Calculated properties

Crystal; Space group; Case; Theory; Result; measured
La₃AgIn₂; P3̄m1, #164; -; DFT-r2SCAN; "energy above hull 30 meV/atom; cohesive energy 3.75 eV/atom; states at Fermi level 0.87 per eV per atom; unenhanced Sommerfeld coefficient 12.30 mJ/(mol K²); density 6.91 g/cm³"; -
Nb₄GeSiN₂; P6̄m2, #187; -; PBEsol+DMFT; electronic heat capacity coefficient γ 9.160 mJ/(mol K²); -
CaPt₁₂B₆; R3̄m, #166; -; DFT-r2SCAN; "energy above hull 131 meV/atom; cohesive energy 5.96 eV/atom; states at Fermi level 0.30 per eV per atom; unenhanced Sommerfeld coefficient 13.5 mJ/(mol K²); density 14.55 g/cm³; formation energy with spin-orbit coupling -0.277 eV/atom"; -
Sr₂Co(BO₃)₂; C2/m, #12; -; a learned potential, harmonic, on a structure that the potential relaxed and DFT didn't; "ratio of the lowest phonon gap's upper edge to its lower (1 if there is no gap) by a learned potential 1.4; zero-point energy by a learned potential 86.9 meV per atom; vibrational entropy at 298 K by a learned potential 201 J/(mol K)"; -
CeIrSiH; P4/nmm, #129; -; DFT-r2SCAN; "energy above hull 0.0 meV/atom; cohesive energy 5.49 eV/atom; states at Fermi level 0.70 per eV per atom; unenhanced Sommerfeld coefficient 6.56 mJ/(mol K²); density 9.40 g/cm³; formation energy with spin-orbit coupling -0.960 eV/atom"; -
LaRu₂In₂C; P4/mmm, #123; -; PBEsol+DMFT; electronic heat capacity coefficient γ 10.278 mJ/(mol K²); -
AlB2-type niobium diboride (NbB2); -; -1.6% (101̄0) biaxial strain; PBEsol+DMFT; electronic heat capacity coefficient γ 2.484 mJ/(mol K²); unstrained NbB2 (P6/mmm): Sommerfeld coefficient 2.331 mJ/(mol K²)
Co₂AgAl(112̄0) surface; P3m1, #156; thickness t = 5.4 Å; PBEsol+DMFT; electronic heat capacity coefficient γ 109.48 mJ/(mol K²); -
Ti₄GaGeN₂; P6̄m2, #187; -; DFT-r2SCAN; "energy above hull 28 meV/atom; cohesive energy 5.69 eV/atom; states at Fermi level 0.45 per eV per atom; unenhanced Sommerfeld coefficient 8.40 mJ/(mol K²); density 5.86 g/cm³"; -
YMgNiPd; F4̄3m, #216; -; DFT-r2SCAN; "energy above hull 114 meV/atom; cohesive energy 4.12 eV/atom; states at Fermi level 0.60 per eV per atom; unenhanced Sommerfeld coefficient 5.68 mJ/(mol K²); density 6.46 g/cm³"; -
Cs₂TaTe₃O₁₂; R3̄m, #166; -; DFT-r2SCAN; "energy above hull 19 meV/atom; cohesive energy 4.50 eV/atom; states at Fermi level 0.15 per eV per atom; unenhanced Sommerfeld coefficient 6.5 mJ/(mol K²); density 6.09 g/cm³; formation energy with spin-orbit coupling -1.698 eV/atom"; -
GdNb₂N₄; Cmcm, #63; -; DFT-r2SCAN; "energy above hull 0.0 meV/atom; cohesive energy 6.57 eV/atom; states at Fermi level 0.15 per eV per atom; unenhanced Sommerfeld coefficient 2.52 mJ/(mol K²); density 7.98 g/cm³"; -
InAl(BO₃)₂; R3̄, #148; -; harmonic phonons in HSE06 (as a correction to r2SCAN's); "vibrational entropy at 298 K by HSE06 121 J/(mol K); harmonic heat capacity at 298 K by HSE06 148 J/(mol K); ratio of the lowest phonon gap's upper edge to its lower (1 if there is no gap) by HSE06 1.14; highest phonon at Γ without the LO shift by HSE06 1277 cm⁻¹; most imaginary phonon (negative, or 0 if there is none) by HSE06 0 cm⁻¹; lowest optical phonon at Γ (negative if imaginary) by HSE06 199 cm⁻¹"; -
Ti₄NiPt₃Ge₄; P4̄3m, #215; -; DFT-r2SCAN; "mean linear thermal expansion coefficient at 300 K 7.170 10⁻⁶/K; mean Grüneisen parameter at 300 K 1.571; heat capacity at constant pressure at 300 K 278.5 J/(mol K); entropy at 298.15 K 349.9 J/(mol K)"; -
Ni₃Sb; Pm3̄m, #221; -; PBEsol+DMFT; electronic heat capacity coefficient γ 15.964 mJ/(mol K²); -
Sr2Ir3Sb4; Fmmm; -; DFT-r2SCAN; "energy above hull 129 meV/atom; cohesive energy 4.45 eV/atom; states at Fermi level 0.55 per eV per atom; unenhanced Sommerfeld coefficient 11.70 mJ/(mol K²); density 9.51 g/cm³; formation energy with spin-orbit coupling -0.530 eV/atom"; -